Task: estimate the DFT-PBEsol result for HgCdSTe (space group Pmm2).
Answer: unit cell volume 118.3 Å³ and number of formula units Z 1

Q: What does DFT-r2SCAN give for InSrP (space group P4/nmm)?
A: The cell volume V is 174.6 Å³ and the number of atoms in the cell is 6.

Q: What does DFT-r2SCAN give for Al$_4$Zn$_3$Zr (space group P4/mmm)?
A: The volume of the conventional unit cell is 128.2 Å³ and the number of atoms in the cell is 8.

Task: estimate the DFT (LDA) result for AgAlO$_2$ (silver aluminate) (space group Pna2$_1$).
Answer: conventional cell volume 193.6 Å³ and number of atoms in the cell 16

Q: What does DFT-r2SCAN give for AuDyGe (space group P6$_3$mc)?
A: The unit cell volume is 124.3 Å³, the number of formula units Z is 2 and the volume per atom is 20.71 Å³.

Q: What does PET-MAD-S 1.6 (machine-learned potential) give for CaPdAl2Ge (space group Fmm2)?
A: The volume of the conventional unit cell (Z = 4) is 382.0 Å³.

Q: What does DFT-PBE give for SnMg$_2$SiN$_4$ (space group I$\bar{4}$)?
A: The cell volume V is 199.6 Å³ and the number of formula units Z is 2.

Q: What does r2SCAN+rVV10 give for Bi$_5$PtSr$_8$ (space group I$\bar{4}$)?
A: The volume of the conventional unit cell is 992.9 Å³ and the number of atoms in the cell is 28.

Task: estimate the DFT-r2SCAN result for ScSiO$_3$ (space group P2$_1$/c).
Answer: unit cell volume (Z = 4) 247.0 Å³ and volume per atom 12.35 Å³

Task: estimate the DFT-PBEsol result for Zr$_2$Pb$_3$Te$_7$ (space group I4/mmm).
Answer: unit cell volume (Z = 2) 786.0 Å³ and volume per atom 32.75 Å³

Q: What does DFT-r2SCAN give for HgCu$_2$GeSe$_2$S$_2$ (space group C2)?
A: The conventional cell volume (16 atoms) is 343.8 Å³ and the volume per atom is 21.49 Å³.

Task: estimate the r2SCAN+D4 result for NH$_4$PCl$_4$ (space group P2$_1$).
Answer: cell volume V 375.2 Å³, number of formula units Z 2 and volume per atom 18.76 Å³

Q: What does DFT-r2SCAN give for rocksalt tin selenide (space group Fm$\bar{3}$m)?
A: The unit cell volume is 215.8 Å³, the number of atoms in the cell is 8 and the volume per atom is 26.97 Å³.

Task: estimate the DFT-PBE result for ThOSe (thorium oxyselenide) (space group P4/nmm).
Answer: volume of the unit cell 116.1 Å³, number of formula units Z 2 and volume per atom 19.35 Å³

Q: What does MACE-MPA-0 (machine-learned potential) give for Pt$_2$Co$_2$Ir (space group P4/n)?
A: The unit cell volume (20 atoms) is 274.7 Å³ and the volume per atom is 13.74 Å³.

Task: estimate the DFT-r2SCAN result for Sm$_2$ONCl (space group P3m1).
Answer: cell volume V 94.85 Å³ and number of atoms in the cell 5